First-principles data

Crystal; Space group; System; Method; Lattice constant a [Å]; Lattice constant c [Å]; Density [g/cm³]; Mean distance to the nearest neighbour [Å]; Shortest distance from Al to its first shell of neighbours [Å]; Longest distance from Al to its first shell of neighbours [Å]
ordered In0.5Al0.5N; P3m1; external pressure of 7.5 GPa; r2SCAN; 3.260; 5.396; 5.679; 1.926; 1.836; 1.957